DFT results

crystal & symmetry & case & functional & result \\
\hline
CdCl2-type NiI2 & R-3m & at 300 K & r²SCAN+U+rVV10 & median group velocity vg of the heat carriers in the direction of maximum thermal conductivity 1.5 km s⁻¹; median lifetime of heat-carrying phonons along the direction of highest thermal conductivity 11 ps \\
BaYAu2 & P4/mmm & - & r²SCAN & imaginary part of the interband dielectric function at 0.5 eV 71; imaginary part of the interband dielectric function at 0.75 eV 33; imaginary part of the interband dielectric function at 1 eV 17; imaginary part of the interband dielectric function at 1.25 eV 12; imaginary part of the interband dielectric function at 1.5 eV 9.0; imaginary part of the interband dielectric function at 2 eV 6.1 \\